First-principles data

| Compound | Space group | Functional | Remark | Result |
|---|---|---|---|---|
| La3B4 | Immm | PET-OMAD-S (machine-learned potential) | without LO-TO splitting | maximum zone-center phonon frequency (no LO-TO splitting) 1135 1/cm |
| EuSi6 | Cmcm | r²SCAN | - | principal EFG component V_zz at the Eu site 5.30 ×10²¹ V/m²; electric field gradient asymmetry η at the europium nucleus 0.27; Eu quadrupolar coupling constant C_Q (absolute value) 116 MHz; Eu NQR frequency ν_NQR (highest line) 34.2 MHz |
| RhFeS4 | P21/c | r²SCAN | - | magnetization M 0.14 μ_B/atom |
| MgAgAu2 | Fm-3m | r²SCAN | elastically unstable | density 12.5 g/cm^3 |